Calculated properties

| Compound | Space group | Case | Functional | Frequency below which heat is carried in 100 nm grains (50%) [cm-1] | Frequency below which heat is carried in 100 nm grains (90%) [cm-1] |
|---|---|---|---|---|---|
| Tl2CdSnTe4 | #121 | 300 K | r²SCAN+rVV10 | 31 | 84 |